Calculated properties

## intermetallic CrPd₉Au₂ in P4/mmm
DFT (r2SCAN) results
magnitude of the spin contribution to the chromium magnetic moment in the presence of SOC: 3.26 μB